Simulation summary

Calculations on MgSiP<sub>2</sub> (#8) with r2SCAN yield a mean distance from the P site to its first shell of neighbours of 2.277 Å.